DFT (r2SCAN) predicts that Ti2GeWN6 (space group P21/c) has a volume of the unit cell (80 atoms) of 971.2 Å³ and a volume per atom of 12.14 Å³.
DFT (PBEsol) predicts that Ta$_{2}$Nb (space group I4/mmm, no. 139) has a volume of the conventional unit cell of 105.7 Å³ and a number of formula units Z of 2.
DFT (r2SCAN) predicts that Ca$_{2}$Au$_{3}$GaGe$_{4}$ (space group P-4m2, no. 115) has a unit cell volume (Z = 1) of 203.0 Å³.
PET-MAD-S 1.6 (machine-learned potential) predicts that Cs2MgPbAsP (space group Pmm2) has a volume of the conventional unit cell of 201.4 Å³ and a number of formula units Z of 1.
optB86b-vdW gives CO$_{2}$ (space group C2, no. 5) a conventional cell volume of 383.9 Å³ and a number of formula units Z of 14.
PET-MAD-S 1.6 (machine-learned potential) predicts that SnPb (space group I-4m2, no. 119) has a conventional cell volume of 121.0 Å³, a number of formula units Z of 2 and a volume per atom of 30.26 Å³.
r2SCAN-L predicts that Na2TlSbSe4 (space group I-42m) has a cell volume V (16 atoms) of 494.4 Å³.
PET-OMat-S (machine-learned potential) gives Ir$_{2}$Ag$_{5}$ (space group C2/m, no. 12) a volume of the conventional unit cell (14 atoms) of 238.7 Å³.
PBEsol+D3(BJ) predicts that In$_{5}$P$_{3}$As$_{2}$ (space group I-4m2, no. 119) has a cell volume of 524.3 Å³ and a number of atoms in the cell of 20.
DFT (r2SCAN) predicts that LiNiIn$_{2}$ (space group Fm-3m, no. 225) has a cell volume (Z = 4) of 256.8 Å³ and a volume per atom of 16.05 Å³.
SevenNet-0 (machine-learned potential) gives Sc$_{2}$Ta$_{2}$BC$_{2}$ (space group P1, no. 1) a unit cell volume of 198.7 Å³ and a number of formula units Z of 2.
DFT-LDA gives Mg$_{2}$ZnGa$_{3}$ (space group P6$_{3}$/mmc, no. 194) a volume of the conventional unit cell (Z = 2) of 204.8 Å³.
vdW-DF-cx predicts that PtWS$_{4}$ (space group P2/m, no. 10) has a cell volume of 110.7 Å³ and a number of formula units Z of 1.
DFT (PBE) predicts that GaAlSbAs (space group R3m, no. 160) has a unit cell volume (hexagonal axes, 12 atoms) of 321.3 Å³.
r2SCAN+D4 predicts that L12 FePd$_{3}$ has a cell volume (4 atoms) of 57.08 Å³ and a volume per atom of 14.27 Å³.
DFT (r2SCAN) gives face-centered cubic Au a unit cell volume of 70.29 Å³, a number of atoms in the cell of 4 and a volume per atom of 17.57 Å³.